Simulation summary

The (001) face of In1 Ni1 Sn5 Y2 [Amm2] (no spin) was studied in DFT-r2SCAN, where its specific surface energy equals 0.84 J/m2.